DFT results

Mg2 Mn3 S1 Te4 [R3m, No. 160] | DFT-r2SCAN (remark: not the ground state) | volume of the unit cell (hexagonal axes) 917.3 Å³ | number of formula units Z 3